[r2SCAN+rVV10] S6SnSr5 (C2/m, monoclinic): elastic constant C11 = 97.9 GPa, elastic constant C12 = 29.1 GPa, elastic constant C13 = 39.3 GPa, elastic constant C22 = 97.9 GPa, elastic constant C23 = 39.4 GPa, elastic constant C33 = 87.7 GPa